First-principles data

- C6H2Cl2O4 (#14), +1% biaxial strain parallel to (001): rVV10 (remark: doubtful: the cell isn't fully relaxed) hole mass (harmonic mean over directions) 2.835 m_e, energy relative to the unstrained cell 0.256 meV/atom, mean in-plane stress, positive in tension 0.323 GPa
- Pt3SnS8 (#164): MVS hole mass (harmonic mean over directions) 1.925 m_e
- Cu2K4AsSb (#38), -1% [100] uniaxial strain: revTPSS hole mass (harmonic mean over directions) 1.512 m_e
- HfLaNO2 (#51), at a pressure of 2.5 GPa: DFT-PBEsol hole mass (harmonic mean over directions) 0.576 m_e
- PbSnLa4O10 (#10), +4.5% [010] uniaxial strain: DFT (r2SCAN) hole mass (harmonic mean over directions) 1.930 m_e, energy relative to the unstrained cell 18.66 meV/atom, uniaxial stress, positive in tension 9.442 GPa
- MoKCs2BrCl5 (#107): optPBE-vdW (remark: doubtful) hole mass (harmonic mean over directions) 3.398 m_e
- CoCdCsH6 (#149), at a pressure of 6 GPa: DFT-PBEsol (remark: doubtful) hole mass (harmonic mean over directions) 7.595 m_e
- C4H4O2 (#4), at a pressure of 1 GPa: DFT (LDA) (remark: doubtful) hole mass (harmonic mean over directions) 2.658 m_e
- Sn3CdMg2O6 (#8): DFT (r2SCAN) hole mass (harmonic mean over directions) 0.830 m_e
- LaFI2 (#160): DFT (r2SCAN) hole mass (harmonic mean over directions) 0.772 m_e
- C8H6Se2 (#14), at a pressure of 4 GPa: rVV10 hole mass (harmonic mean over directions) 1.528 m_e
- WPb2CaO6 (#12): OFR2 hole mass (harmonic mean over directions) 0.807 m_e
- FeCuBr2I2 (#1), ε_biax = +2% in the (001) plane, all other strains zero: DFT-PBEsol hole mass (harmonic mean over directions) 1.285 m_e, largest spin moment on one atom 3.476 μB, energy relative to the unstrained cell 1.058 meV/atom, mean in-plane stress, positive in tension 0.245 GPa
- SnSrN2O8 (#12): WC (remark: doubtful) hole mass (harmonic mean over directions) 2.198 m_e
- Mg3Hg2Se5 (R3m): r2SCAN+rVV10 hole mass (harmonic mean over directions) 0.249 m_e
- Zn4Hg2SeTe5 (#156): DFT (r2SCAN) (remark: doubtful: the gap is so narrow that the bands may be inverted) hole mass (harmonic mean over directions) 0.170 m_e
- AgLaSe2 (#10): DFT (r2SCAN) hole mass (harmonic mean over directions) 0.502 m_e
- C7H5NO5 (P-1), +0.8% biaxial strain in the (100) plane: r2SCAN+rVV10 hole mass (harmonic mean over directions) 2.727 m_e, energy relative to the unstrained cell 0.084 meV/atom, mean in-plane stress, positive in tension 0.198 GPa
- AlGa2B2As5 (#1): DFT-PBEsol (remark: doubtful: the gap is so narrow that the bands may be inverted) hole mass (harmonic mean over directions) 0.339 m_e
- Na3Ba3As2Bi (#189), at a pressure of 3 GPa: SCAN hole mass (harmonic mean over directions) 0.277 m_e
- Hg2SiGeO6 (R-3): TM hole mass (harmonic mean over directions) 2.133 m_e, energy of mixing from HgGeO3 and HgSiO3 in the R-3c structure -1.129 meV/atom
- AgSbS2 (#62), +0.5% biaxial strain parallel to (010): DFT-PBEsol hole mass (harmonic mean over directions) 1.708 m_e, energy relative to the unstrained cell 0.234 meV/atom, mean in-plane stress, positive in tension 0.385 GPa
- corundum-type In2S3, -0.75% [0001] uniaxial strain: DFT (r2SCAN) hole mass (harmonic mean over directions) 0.730 m_e, energy relative to the unstrained cell 0.379 meV/atom, uniaxial stress, positive in tension -0.675 GPa
- SrBaC2O6 (#11): DFT-PBEsol (remark: doubtful) hole mass (harmonic mean over directions) 2.721 m_e